Cu2 Rh1 (P-3m1), (0001) slab, thickness t = 6.3 Å by hybrid DFT (HSE06) (remark: doubtful) => work function 4.80 eV
Sc4ZnC2Bi (P-6m2), (11-20) surface, 6.7 Å film by hybrid DFT (HSE06) => work function 2.97 eV
Co1 S1 Se1 (P3m1), sheet, thickness of 3 layers by r2SCAN+rVV10 (remark: doubtful) => work function 5.64 eV
LiNiH3 (Pm-3m), (110) surface, ending in half a plane of H over LiNiH by DFT (r2SCAN) => work function 4.71 eV
cubic Laves phase GdAl2, (111) slab, terminated by 3 Al over Gd by DFT (r2SCAN) => work function 4.48 eV
CoPt5 (P4/mmm), (110) surface, 7.7 Å film by SOGGA => work function 5.50 eV
Ga3 Ta5 (I4/mcm), (001) slab by DFT (r2SCAN) => work function 4.06 eV
Co1 La4 Mg1 (F-43m), (111) slab, terminated by Mg3Co over 3 La by DFT (r2SCAN) => work function 2.74 eV